Computed values

monoclinic Zr2V4Zn3N3 in No. 15
functional: r2SCAN
E_hull: 14 meV per atom
cohesive energy: 5.05 eV atom⁻¹
density of states at the Fermi level: 0.46 per eV per atom
band value of the electronic specific heat coefficient: 13.1 mJ/(mol K²)
density: 6.91 g/cm^3

a-Ni29W71
functional: r2SCAN
remark: a learned potential made the glass; some cells are partly ordered
density of states at the Fermi level: 0.77 per eV per atom
bare linear-in-T coefficient of the electronic specific heat: 2.2 ×10⁻⁴ k_B/K per atom

tetragonal LaMg2Ag3 in No. 123
functional: r2SCAN
E_hull: 63 meV per atom
cohesive energy: 2.86 eV atom⁻¹
density of states at the Fermi level: 0.51 per eV per atom
band value of the electronic specific heat coefficient: 7.20 mJ/(mol K²)
density: 6.80 g/cm^3

monoclinic BaCr(AsO4)2 in No. 12
functional: r2SCAN+U
isochoric molar heat capacity at 50 K: 42 J/(mol K)
isochoric molar heat capacity at 100 K: 97 J/(mol K)
isochoric molar heat capacity at 200 K: 174 J/(mol K)
isochoric molar heat capacity at 298 K: 217 J/(mol K)
isochoric molar heat capacity at 600 K: 271 J/(mol K)
isochoric molar heat capacity at 1000 K: 288 J/(mol K)

tetragonal FeNiAl2 in No. 123
functional: PBEsol+DMFT
Sommerfeld parameter γ: 6.008 mJ/(mol K²)

monoclinic MgPd3B in No. 9
functional: r2SCAN
E_hull: 51 meV per atom
cohesive energy: 4.53 eV atom⁻¹
density of states at the Fermi level: 0.21 per eV per atom
band value of the electronic specific heat coefficient: 2.45 mJ/(mol K²)
density: 8.45 g/cm^3

La6WO12 in R-3
functional: first-order quasi-harmonic phonons in HSE06 (with r2SCAN's k-mesh correction)
HSE06 bulk modulus (Reuss average) at 300 K: 126.1 GPa
mean linear thermal expansion coefficient from 300 to 1000 K calculated with HSE06: 10.7 ppm/K
coefficient of linear thermal expansion αL at 300 K, averaged over directions (HSE06 hybrid functional): 9.8 ppm/K
thermodynamic Grüneisen parameter at 300 K calculated with the HSE06 hybrid functional: 1.76
heat capacity at constant pressure at 300 K by HSE06: 401 J/(mol K)
thermal pressure coefficient γV at 300 K calculated with HSE06: 3.78 MPa/K

Co2Pd2Cu in I4mm
functional: PBEsol+DMFT
Sommerfeld parameter γ: 114.45 mJ/(mol K²)

rhombohedral Zr2Te3 in No. 167
functional: r2SCAN+rVV10
E_hull: 72 meV per atom
cohesive energy: 4.90 eV atom⁻¹
density of states at the Fermi level: 0.56 per eV per atom
band value of the electronic specific heat coefficient: 6.65 mJ/(mol K²)
density: 6.38 g/cm^3
formation energy with SOC: -0.999 eV atom⁻¹

ScTaRh6 in Fm-3m
functional: r2SCAN
E_hull: 0.0 meV per atom
cohesive energy: 6.24 eV atom⁻¹
density of states at the Fermi level: 0.58 per eV per atom
band value of the electronic specific heat coefficient: 11.04 mJ/(mol K²)
density: 12.02 g/cm^3
formation energy with SOC: -0.660 eV atom⁻¹

triclinic Mg2Pd6BP in No. 2
functional: r2SCAN
E_hull: 84 meV per atom
cohesive energy: 4.29 eV atom⁻¹
density of states at the Fermi level: 0.35 per eV per atom
band value of the electronic specific heat coefficient: 8.2 mJ/(mol K²)
density: 8.05 g/cm^3

trigonal CaMg2PAs in No. 156
functional: r2SCAN
entropy S at T = 298.15 K: 136.90 J/(mol K)

Ti4GeSi7 in P-1
functional: PBEsol+DMFT at 600 K with a fixed double counting
DMFT magnetic-ion character of the band-edge states (lesser of the two edge values, 0 if there is no gap or a broad band defines it): 0.00 %
electronic heat capacity coefficient by DMFT: 7 mJ/(mol K²)

tetragonal MgZnSe2 in No. 115
functional: r2SCAN+rVV10
isochoric molar heat capacity at 50 K: 30.8 J/(mol K)
isochoric molar heat capacity at 100 K: 60.8 J/(mol K)
isochoric molar heat capacity at 200 K: 85.6 J/(mol K)
isochoric molar heat capacity at 298 K: 92.8 J/(mol K)
isochoric molar heat capacity at 600 K: 98.0 J/(mol K)
isochoric molar heat capacity at 1000 K: 99.2 J/(mol K)

monoclinic W2Nb2C3 in No. 12
functional: PBEsol+DMFT
Sommerfeld parameter γ: 7.035 mJ/(mol K²)

chalcopyrite MgGeSb2
functional: r2SCAN+rVV10
isochoric molar heat capacity at 50 K: 36.4 J/(mol K)
isochoric molar heat capacity at 100 K: 65.2 J/(mol K)
isochoric molar heat capacity at 200 K: 88.0 J/(mol K)
isochoric molar heat capacity at 298 K: 94.0 J/(mol K)
isochoric molar heat capacity at 600 K: 98.4 J/(mol K)
isochoric molar heat capacity at 1000 K: 99.2 J/(mol K)

tetragonal Ta2RhPt in No. 139
functional: r2SCAN
E_hull: 0.0 meV per atom
cohesive energy: 7.39 eV atom⁻¹
density of states at the Fermi level: 0.62 per eV per atom
band value of the electronic specific heat coefficient: 5.88 mJ/(mol K²)
density: 17.29 g/cm^3
formation energy with SOC: -0.628 eV atom⁻¹

tetragonal TaNi6Al in No. 123
functional: r2SCAN
E_hull: 0.0 meV per atom
cohesive energy: 5.35 eV atom⁻¹
density of states at the Fermi level: 0.13 per eV per atom
band value of the electronic specific heat coefficient: 2.48 mJ/(mol K²)
density: 10.15 g/cm^3
formation energy with SOC: -0.415 eV atom⁻¹

orthorhombic MnPtGe in No. 62
functional: r2SCAN
E_hull: 21 meV per atom
cohesive energy: 4.75 eV atom⁻¹
density of states at the Fermi level: 0.29 per eV per atom
band value of the electronic specific heat coefficient: 2.07 mJ/(mol K²)
density: 11.04 g/cm^3
formation energy with SOC: -0.472 eV atom⁻¹

monoclinic Co5Pt2 in No. 12, (0 0 1)-oriented surface, 11.4 Å film
functional: PBEsol+DMFT
Sommerfeld parameter γ: 191.52 mJ/(mol K²)

tetragonal GaBN2 in No. 115
functional: r2SCAN
orientation-averaged linear thermal expansion coefficient αL(300 K): 3.705 ppm/K
macroscopic Grüneisen parameter at 300 K: 1.082
heat capacity at 300 K under constant pressure: 56.16 J/(mol K)
entropy S at T = 298.15 K: 39.312 J/(mol K)

monoclinic InSbSe4 in No. 10
functional: r2SCAN+rVV10
lattice vibrational entropy at 50 K: 36.0 J/(mol K)
lattice vibrational entropy at 100 K: 94.8 J/(mol K)
lattice vibrational entropy at 200 K: 182.4 J/(mol K)
lattice vibrational entropy at 298 K: 238.8 J/(mol K)
lattice vibrational entropy at 600 K: 341.4 J/(mol K)
lattice vibrational entropy at 1000 K: 417.0 J/(mol K)

K4Al3Si3O12Cl in P-43n
functional: r2SCAN
lattice vibrational entropy at 50 K: 37 J/(mol K)
lattice vibrational entropy at 100 K: 129 J/(mol K)
lattice vibrational entropy at 200 K: 306 J/(mol K)
lattice vibrational entropy at 298 K: 451 J/(mol K)
lattice vibrational entropy at 600 K: 773 J/(mol K)
lattice vibrational entropy at 1000 K: 1042 J/(mol K)

MnSn2 in I4/mcm
functional: PBEsol, quasi-harmonic to first order, at constant pressure, with the electrons' part, if any
remark: relaxed again to a volume 10% smaller than its try's
heat capacity at constant pressure at 300 K by PBEsol: 75.6 J/(mol K)

Ta5Ru in C2/m
functional: PBEsol+DMFT
Sommerfeld parameter γ: 10.026 mJ/(mol K²)

ScZrPd2 in P4/mmm
functional: r2SCAN
E_hull: 58 meV per atom
cohesive energy: 5.22 eV atom⁻¹
density of states at the Fermi level: 0.88 per eV per atom
band value of the electronic specific heat coefficient: 8.24 mJ/(mol K²)
density: 7.93 g/cm^3

tetragonal CaInPd2 in No. 123
functional: r2SCAN
orientation-averaged linear thermal expansion coefficient αL(300 K): 20.38 ppm/K
macroscopic Grüneisen parameter at 300 K: 2.638
heat capacity at 300 K under constant pressure: 102.16 J/(mol K)
entropy S at T = 298.15 K: 170.28 J/(mol K)

tetragonal SrRhBN in No. 129
functional: r2SCAN
E_hull: 28 meV per atom
cohesive energy: 5.48 eV atom⁻¹
density of states at the Fermi level: 0.28 per eV per atom
band value of the electronic specific heat coefficient: 2.60 mJ/(mol K²)
density: 6.28 g/cm^3

monoclinic La4Ni2ZrTiO12 in No. 11
functional: a learned potential, harmonic, at constant volume, without any electrons' part, on a structure that the potential relaxed and DFT didn't
harmonic vibrational heat capacity at T = 298 K using a machine-learning force field (MLFF): 402 J/(mol K)

Sc2IrPdIn4 in Amm2
functional: r2SCAN
E_hull: 58 meV per atom
cohesive energy: 4.21 eV atom⁻¹
density of states at the Fermi level: 0.51 per eV per atom
band value of the electronic specific heat coefficient: 9.60 mJ/(mol K²)
density: 8.59 g/cm^3
formation energy with SOC: -0.596 eV atom⁻¹

Ni5GeSe2 in I4/mmm
functional: r2SCAN+rVV10
E_hull: 0.0 meV per atom
cohesive energy: 4.58 eV atom⁻¹
density of states at the Fermi level: 0.43 per eV per atom
band value of the electronic specific heat coefficient: 8.16 mJ/(mol K²)
density: 7.60 g/cm^3

hexagonal tungsten carbide in No. 187
functional: r2SCAN with the coupling to phonons
γ (r2SCAN): 0.74 mJ/(mol K²)
experiment: Sommerfeld coefficient = 0.79 mJ/(mol K²)